According to DD-RSH-CAM, a Ge-on-Sb substitution in CdSb-type ZnSb has an ε(0/-) − E_v of 0.00 eV and an E_c − ε(0/-) of 0.58 eV.

At the DD-RSH-CAM level, a W-on-Ta substitution in BaTa2O6 [P-31m] shows an ε(+/0) − E_v of 4.44 eV, an E_c − ε(+/0) of 3.19 eV, an ε(0/-) − E_v of 5.81 eV, an E_c − ε(0/-) of 1.82 eV, an ε(-/2-) − E_v of 6.20 eV and an E_c − ε(-/2-) of 1.43 eV.

At the DD-RSH-CAM level, a Nb-on-Ti substitution in TiSn2O4 [P4_2/mbc] shows an ε(+/0) − E_v of 1.39 eV and an E_c − ε(+/0) of 0.93 eV.

According to DFT-HSE06, a missing Zn atom in CsTmZnTe3 [Cmcm] (remark: 4f levels left out) has an ε(-/2-) − E_v of 0.43 eV and an E_c − ε(-/2-) of 1.66 eV.

At the DFT-r2SCAN level, the complex formed by a Ca-on-Hf substitution and a La-on-Hf substitution in m-HfO2 (remark: the host may rearrange around Ca_Hf–La_Hf(-1)) shows an ε(-/3-) − E_v of 0.98 eV.

At the r²SCAN with HSE06 band edges level, Pt vacancy in Zr2Pt2GaSb [I-42d] shows an ε(0/-) − E_v of 1.20 eV and an E_c − ε(0/-) of 0.20 eV.

According to DFT-HSE06, a missing Mg atom in Mg5CdS6 [C2/m] (4g (0, 0.33, 0)) has an ε(2+/2-) − E_v of 0.67 eV and an E_c − ε(2+/2-) of 2.39 eV.

At the DFT-HSE06 level, interstitial Ta in LuTaO4 [I41/a] (remark: further charges may be stable; From another starting structure this defect rearranged the whole cell, so a lower form exists, its energies are upper limits, and its levels may be wrong) shows an ε(0/-) − E_v of 4.98 eV and an E_c − ε(0/-) of 1.03 eV.

At the DFT-HSE06 level, Al on C's site in 27R-SiC [R3m] (site 3a at 0 0 0.03) shows an ε(3+/+) − E_v of 0.85 eV and an E_c − ε(3+/+) of 2.07 eV.

According to DFT-HSE06, a vanadium-on-Zn substitution in ZnInPS [R3m] has an ε(+/0) − E_v of 0.61 eV and an E_c − ε(+/0) of 1.08 eV.

According to DFT-HSE06, a Ga-on-Ag antisite defect in chalcopyrite AgGaSe2 (remark: further charges may be stable) has an ε(2+/+) − E_v of 1.09 eV, an E_c − ε(2+/+) of 0.31 eV, an ε(+/0) − E_v of 1.15 eV and an E_c − ε(+/0) of 0.25 eV.

At the r²SCAN+rVV10 with HSE06 band edges level, O on Sb's site in In3AlSb4 [I-42m] shows an ε(+/-) − E_v of 0.32 eV and an E_c − ε(+/-) of 0.51 eV.

According to r²SCAN with HSE06 band edges, a Mg-on-Bi substitution in ε-Bi2O3 has an ε(0/-) − E_v of 0.72 eV and an E_c − ε(0/-) of 2.55 eV.

According to DFT-HSE06, interstitial Sn in MgSnO3 [R3c] has an ε(4+/3+) − E_v of 3.51 eV and an E_c − ε(4+/3+) of 0.63 eV.

According to DD-RSH-CAM, F on S's site in vysotskite (PdS) [P42/m] (remark: further charges may be stable) has an ε(+/0) − E_v of 0.75 eV and an E_c − ε(+/0) of 0.02 eV.

According to DFT-r2SCAN, the complex formed by a Sn-on-In substitution and a missing In atom in InGaZnO4 [P2/m] (ordered alloy) has an ε(-/2-) − E_v of 0.44 eV.

At the DFT-HSE06 level, a Mo-on-As substitution in AgSnO(AsO4) [C2/c] (remark: further charges may be stable) shows an ε(+/0) − E_v of 2.19 eV and an E_c − ε(+/0) of 0.11 eV.

According to DFT-r2SCAN, a Ta-on-Zr substitution in Zr33.33O66.67 glass (⟨…⟩ over sites) (remark: the same calculation in HSE06 failed its lab check; a learned potential made the glass) has an ε(+/0) − E_v of 3.56 eV, an ε(0/-) − E_v of 3.81 eV and an ε(+/-) − E_v of 3.69 eV.

At the r²SCAN with HSE06 band edges level, a N-on-S substitution in YMgInS4 [Imma] (Wyckoff position 8i (0.24, 0.25, 0.01)) (remark: further charges may be stable) shows an ε(3+/-) − E_v of 0.59 eV and an E_c − ε(3+/-) of 1.13 eV.

According to PBE0, the complex formed by a Li-on-Mg substitution and a Sc-on-Mg substitution in MgO (remark: at or just beyond a band edge in HSE06) has an ε(0/-) − E_v of 7.10 eV and an E_c − ε(0/-) of 0.18 eV.

At the r²SCAN with HSE06 band edges level, N on Te's site in Cu2Ga2TeS3 [C2] shows an ε(0/-) − E_v of 0.05 eV and an E_c − ε(0/-) of 1.72 eV.

At the DFT-HSE06 level, a missing Co atom in Sr3Co(CN)3 [P6_3/m] (remark: further charges may be stable) shows an ε(3+/+) − E_v of 0.09 eV and an E_c − ε(3+/+) of 1.60 eV.

At the r²SCAN with HSE06 band edges level, Al on Hf's site in Hf2ON2 [I4/mmm] (remark: further charges may be stable) shows an ε(0/-) − E_v of 0.36 eV and an E_c − ε(0/-) of 2.66 eV.

At the r²SCAN with HSE06 band edges level, a Li-on-Zn substitution in ordered Cd0.25Zn0.75O [Pmn2_1] (Wyckoff position 4b at (0.25, 0.34, 0.5)) shows an ε(0/-) − E_v of 0.14 eV and an E_c − ε(0/-) of 1.85 eV.

According to r²SCAN with HSE06 band edges, a Cl-on-O substitution in alpha-BaSn(PO4)2 (Wyckoff position 4i (0.31, 0, 0.88)) has an ε(+/-) − E_v of 4.27 eV and an E_c − ε(+/-) of 1.67 eV.

According to r²SCAN+rVV10 with HSE06 band edges, a Re-on-Mo substitution in W2MoSe6 [P-6m2] has an ε(+/0) − E_v of 0.98 eV and an E_c − ε(+/0) of 0.55 eV.

At the DFT-HSE06 level, S on Hf's site in amorphous HfSiO4 (mean over sites) (remark: this method failed its lab check; a learned potential made the glass) shows an ε(2+/+) − E_v of 3.33 eV, an E_c − ε(2+/+) of 2.61 eV, an ε(+/0) − E_v of 1.09 eV, an E_c − ε(+/0) of 4.85 eV, an ε(0/-) − E_v of 4.13 eV and an E_c − ε(0/-) of 1.81 eV.

At the DFT-HSE06 level, N on S's site in CdZnS2 [P-4m2] shows an ε(0/-) − E_v of 0.59 eV and an E_c − ε(0/-) of 1.95 eV.

According to r²SCAN+rVV10 with HSE06 band edges, a missing S atom in CdInAsS [R3m] has an ε(2+/0) − E_v of 0.25 eV and an E_c − ε(2+/0) of 0.66 eV.

According to DD-RSH-CAM, a Ge-on-Se antisite defect in olivine-type Mg2GeSe4 (Wyckoff position 8d at (0.17, 0.52, 0.25)) (remark: further charges may be stable) has an ε(0/-) − E_v of 2.39 eV, an E_c − ε(0/-) of 0.54 eV, an ε(-/2-) − E_v of 2.47 eV and an E_c − ε(-/2-) of 0.46 eV.

According to r²SCAN with HSE06 band edges, an Y-on-Cd substitution in rock salt CdO (remark: further charges may be stable; Its formation energy is below zero at every Fermi level, so either the crystal takes up this defect in bulk, or a competing phase that would limit it isn't listed) has an ε(+/0) − E_v of 0.89 eV and an E_c − ε(+/0) of 0.01 eV.

At the r²SCAN+rVV10 with HSE06 band edges level, C on Sb's site in anti-Ruddlesden-Popper Ca4Sb2O [I4/mmm] shows an ε(+/0) − E_v of 0.01 eV, an E_c − ε(+/0) of 1.53 eV, an ε(0/-) − E_v of 0.46 eV and an E_c − ε(0/-) of 1.08 eV.